First-principles data

Task: estimate the r²SCAN result for Rb2S2 in P-62m.
Answer: total magnetic moment per formula unit 0.00 μB

Q: What does revTPSS give for Ni₂CoSc₄ in I4/mmm (remark: the magnetic order is undecided)?
A: The total spin moment per formula unit is 0.31 μB.

Task: estimate the SCAN result for AlFeCo₂ in Cmcm (remark: another spin order may be lower).
Answer: total magnetic moment 4.99 μB/formula unit

Task: estimate the BEEF-vdW result for Cu₃SnO₄ in Pc (remark: another spin order may be lower).
Answer: total spin moment 1.06 μB/formula unit

Q: What does r2SCAN+D4 give for Hf3TeSe5 in P31m?
A: The magnetic moment per formula unit is 0.00 μB.

Q: What does mBEEF give for IrCo3Pt in R3m (remark: another spin order may be lower)?
A: The total magnetic moment per formula unit is 6.41 μB.

Q: What does r²SCAN give for Pt₂Si₃ in P6₃/mmc?
A: The total magnetic moment per formula unit is 0.00 μB.

Q: What does BLYP give for Th3Si2 in P4/mbm?
A: The net magnetisation is 0.00 μB per formula unit.

Q: What does HSE06 give for CoBiF₆ in P1̄?
A: The net moment is 4.0 μB/formula unit.

Q: What does PBEsol give for SnHgRh₂ in Fm3̄m?
A: The magnetic moment is 0.00 μB/formula unit.

Q: What does SCAN give for Al₃AgTi₂ in P6₃/mmc (remark: another spin order may be lower)?
A: The magnetic moment is 1.84 μB per formula unit.

Q: What does PBEsol give for ErAlH6 in R-3m (remark: another spin order may be lower)?
A: The magnetic moment is 2.98 μB per formula unit.